MACE-MPA-0 (machine-learned potential) gives La2AsO2 (I4/mmm) a cell volume of 205.9 Å³ and a number of atoms in the cell of 10. r²SCAN+rVV10 gives Y6MnBi2 (P-62m) a cell volume V of 259.5 Å³ and a number of formula units Z of 1.